First-principles data

Calculations on zirconium titanium bismuth oxide glass (Ti/(Zr+Ti+Bi) = 0.33, Bi/(Zr+Ti+Bi) = 0.17) with r²SCAN+rVV10 (remark: a learned potential made the glass) yield a vibrational entropy at 300 K of 2.38 k_B per atom and a zero-point energy of 67.3 meV/atom.